Formula & Symmetry & Method & Calculated min. direct gap [eV] \\
\hline
C9H13NO2S & P21 & r²SCAN+rVV10 & 4.24 \\